Simulation summary

Formula & Space group & Case & Theory & Remark & Wavenumber of the lowest-lying optical phonon at the Brillouin zone centre (negative if imaginary) [cm^-1] \\
\hline
BiSbSeTe$_{2}$ & P2/m, no. 10 & - & DFT-LDA & - & 45.55 \\
KIrS$_{2}$ & R$\bar{3}$m, no. 166 & - & PET-MAD-S 1.6+D3(BJ) (machine-learned potential) & - & 116.1 \\
CdAlSbSe & R3m & -3% biaxial strain in the (0001) plane, other dimensions held & optB88-vdW & - & 39.02 \\
FeGa$_{2}$Te$_{4}$ & P$\bar{4}$2m, no. 111 & under uniaxial strain of -3.6% in the [001] direction & r²SCAN & not the ground state & 55.94 \\